compound  space group  system  theory  result
PrAgSn intermetallic  P63mc, No. 186  n-type carriers  hybrid DFT (HSE06)  S at carrier concentration 1e+18 cm⁻³ and T = 600 K -25 uV/K; S at carrier concentration 1e+19 cm⁻³ and T = 600 K -25 uV/K; S at carrier concentration 1e+20 cm⁻³ and T = 600 K -28 uV/K; S at carrier concentration 1e+21 cm⁻³ and T = 600 K -35 uV/K
Tl4Te3O9  R3, No. 146  -  r²SCAN, harmonic  r2SCAN-calculated lowest optical vibrational frequency at Γ (minus sign for imaginary modes) 29 cm⁻¹; r2SCAN frequency of the highest-lying Γ phonon before the LO-TO correction 745 cm⁻¹; lowest cell-doubling phonon frequency (r2SCAN, negative if imaginary) 12 cm⁻¹; maximum phonon wavenumber at the r2SCAN level 767 cm⁻¹